First-principles data

Q: What does derived from the RPA on the spins' coupling (on r²SCAN+U's orbitals) give for tetragonal CrGeSbO6 (space group P42nm, #102) (remark: too small to rank the orders)?
A: The RPA energy of the ferromagnetic state relative to the most stable antiparallel order is 1.7 meV per magnetic atom.